Simulation summary

At the r2SCAN with spin–orbit coupling level, In2 S1 Te2 (I4₁md, No. 109) shows a ratio of electrical conductivity to relaxation time at 900 K without doping of 0.0012 ×10¹⁸ per Ω m s.
At the DFT (r2SCAN) level, Ag2 Au1 Mn1 (I4/mmm, No. 139) shows a ΔHf of -0.10 eV/atom.
At the DFT-PBE level, β-Ga₂Se₃ shows a ΔHf of -0.58 eV/atom. Experiment gives Ga2Se3 (cubic, F-43m) a formation enthalpy of -408.8 kJ/mol (298 K).
At the DFT (r2SCAN) level, RbAcPdO3 (C2/m) shows a hole effective mass along [010] of 1.3 m₀ and an effective mass of holes at 2° to the c-axis of 6.6 m₀.
According to the Bethe-Salpeter equation (on r2SCAN's bands), spinel ZnCo₂O₄ has a Bethe-Salpeter binding energy Eb of the first singlet exciton of 0.907 eV, a singlet–triplet energy gap ΔEST of 671.8 meV, a f_osc (first bright exciton, optimal polarization) of 0.2 per nm³, a total oscillator strength density of the lowest-lying bright exciton of 0.22 per nm³, an energy of the first non-dark singlet exciton relative to the lowest singlet of 684 meV and a first bright exciton energy above S1 of 684 meV.
At the DFT (r2SCAN) level, Cu3 Ga1 Sc2 (R-3m, No. 166) shows an interband imaginary permittivity ε″ at 0.5 eV of 102, an interband imaginary permittivity ε″ at 0.75 eV of 54, an interband imaginary permittivity ε″ at 1 eV of 30, an interband imaginary permittivity ε″ at 1.25 eV of 24, an interband imaginary permittivity ε″ at 1.5 eV of 18 and an interband imaginary permittivity ε″ at 2 eV of 12.
At the r2SCAN+rVV10 level, Si-Y-La-O glass (cation ratio Si:Y:La = 81:13:6) (remark: a learned potential made the glass) shows a density ρ of 2.91 g cm⁻³.
According to r2SCAN+D3(BJ), SnAu2H8 (P-1) (-1.6% uniaxial strain along [100]) has a cell length a of 4.516 Å, a b of 4.956 Å, a unit-cell edge length c of 6.129 Å, a density ρ of 7.127 g cm⁻³, an average nearest-neighbor distance ⟨dNN⟩ of 1.733 Å and a d_min(Au–first shell) of 1.700 Å.
According to DFT (r2SCAN), Cu1 O7 S2 Ta1 (Cmcm, No. 63) has a calculated smallest direct gap of 0.867 eV.
According to DFT (r2SCAN), a Ti₃AlC₂/ZnO(0001) stack has an interfacial energy σ of -3.45 J/m^2.
According to DFT (r2SCAN), the (0001) face of Ba1 Sn2 Sr1 Zn2 (P-3m1, No. 164) (half a plane of Ba termination above ZnSn) has a perpendicular relaxation of the outermost barium atoms away from the slab's central plane of -0.44 Å.
At the hybrid DFT (HSE06) level, Co2 Mn1 O6 (Cmce, No. 64) shows a calculated monolayer bandgap Eg of 2.64 eV.
According to DFT (r2SCAN), Al1 Mg1 Sc2 (P4/mmm, No. 123) has an average net Bader charge per Sc atom of 1.07 e, an average net Bader charge per Mg atom of -0.53 e and an average net Bader charge per Al atom of -1.61 e.
At the DFT-PBEsol level, C1 Lu5 Se4 (I4/m, No. 87) shows a DOS near EF (about ±0.2 eV) of 0.408 states/eV per atom, a shear modulus (VRH average) of 51.98 GPa, an isotropic Young's modulus in the Voigt–Reuss–Hill (VRH) scheme of 131.2 GPa, a Poisson's ratio (Hill) of 0.262, a polycrystalline longitudinal sound velocity of 4.036 km/s and a transverse elastic wave velocity in the polycrystal of 2.291 km/s.
At the DFT (r2SCAN) level, CaPuIrO6 (P-31c) shows a Pu spin moment magnitude (with SOC) of 2.33 μ_B, an Ir spin moment magnitude (with SOC) of 0.54 μ_B and an O spin moment magnitude (with SOC) of 0.15 μ_B.
According to PET-OMat-S+D3(BJ) (machine-learned potential), GeBiTe3 (R-3) (+4.5% uniaxial strain along [1-100], other dimensions held) (remark: without LO-TO splitting) has a highest-frequency Γ mode without LO–TO splitting of 278 cm-1.
According to r2SCAN with HSE06 band edges, a N substitutional on S in S1 Se2 Zn3 (Cc, No. 9) has a (0/-1) charge transition level above the VBM of 0.09 eV and a (0/-1) charge transition level below the CBM of 2.59 eV.
According to DFT (r2SCAN), Bi2 In1 O6 Tl1 (R3, No. 146) has an In–O nearest-neighbor distance of 2.13 Å, a Tl–O nearest-neighbor distance of 2.19 Å and a Bi–O nearest-neighbor distance of 2.25 Å.
At the DFT (r2SCAN) level, Co3 Fe1 (P-1, No. 2) (remark: metallic, and in good metals electrons carry most of the heat) shows a K/G of 1.82, a longitudinal sound velocity vL of 6.35 km/s, a transverse sound velocity of 3.58 km/s, an average speed of sound of 3.98 km/s, a Debye temperature (ΘD) of 530 K and a κ_min of 1.5 W/(m·K).
At the DFT (r2SCAN) level, H2 S1 Y2 (P-3m1, No. 164) shows a 4d-projected local density of states at the Fermi level per eV per yttrium atom of 0.32, a 1s-projected local density of states at the Fermi level per eV per hydrogen atom of 0.004 and a 3p-projected local density of states at the Fermi level per eV per sulfur atom of 0.024.
According to DFT (r2SCAN), β-Y₂NCl₃ (C2/m, No. 12) has an electron DOS effective mass of 1.9 m₀, an electron effective density of states (Nc) at 300 K of 6.4e+19 cm⁻³, an energy separation to the next conduction band of 1.34 eV, a hole mass of 2.7 m₀, a DOS effective mass m*_DOS (holes) of 8.1 m₀ and an effective DOS Nv (T = 300 K) of 5.8e+20 cm⁻³.
According to DFT (r2SCAN), the (103) face of Co1 Fe2 Ni1 (Pmmm, No. 47) has an E_surf of 2.33 J/m^2.
According to DFT (r2SCAN), B1 Rh2 Sr1 Zn2 (P4/mmm, No. 123) has an average net Bader charge per Sr atom of 1.37 e, an average net Bader charge per Rh atom of -0.56 e, an average net Bader charge per Zn atom of -0.04 e and an average net Bader charge per B atom of -0.17 e.
According to DFT (r2SCAN), Li3 Nd1 Sb2 (P-3m1, No. 164) (remark: 4f levels left out) has a calculated energy gap of 0.00 eV.
According to DFT (r2SCAN), In4 Y1 (Imma, No. 74) has an elastic stiffness constant C11 of 80.7 GPa, an elastic stiffness constant C12 of 48.6 GPa, an elastic stiffness constant C13 of 54.8 GPa, an elastic stiffness constant C22 of 86.2 GPa, an elastic stiffness constant C23 of 37.3 GPa and an elastic stiffness constant C33 of 64.3 GPa.
At the DFT (r2SCAN) level, O8 Te1 Ti3 (P1, No. 1) shows a hydrostatic pressure coefficient of the energy gap of -15.4 meV/GPa, a calculated ∂Eg/∂(ln V) of 0.12 eV, a calculated V(∂Eg^dir/∂V) of -0.21 eV and an incompressibility K of 7.5 GPa.
According to r2SCAN+rVV10, C₇H₁₄Ag₂N₄S₂ (P-1, No. 2) has a shear modulus of elasticity of 6.3 GPa, an E-modulus of 16.8 GPa, a Poisson's ratio of 0.33, a density ρ of 2.39 g cm⁻³, an incompressibility K of 15.2 GPa and an elastic anisotropy (universal index) of 3.1.
According to r2SCAN+U, Am1 Cu1 O2 (R-3m, No. 166) has a bulk modulus of 113 GPa.
At the PBEsol+DMFT level, Fe2 Mn1 Si1 (P4₂/mmc, No. 131) shows a largest local d moment surviving at long times in the paramagnet of 2.769 μ_B and a max. d-shell μ_inst of 3.120 μ_B.
At the hybrid DFT (HSE06) level, Am1 Li1 O3 Rb1 (Cmcm, No. 63) shows a calculated energy gap of 1.31 eV.
According to r2SCAN with HSE06 band edges, a H interstitial in rutile SnO₂ (at the allowed chemical potentials that minimize its formation energy) has a formation energy (charge +1, Fermi level at VBM) of -1.88 eV and a formation energy (charge 0, Fermi level at VBM) of 0.94 eV.
According to DFT (r2SCAN), GeN2 (I-4m2) has a calculated minimum direct band gap of 0.33 eV.